According to r²SCAN, HfTiMoC2N (Imm2) has a cell volume (Z = 2) of 130.0 Å³ and a volume per atom of 10.83 Å³.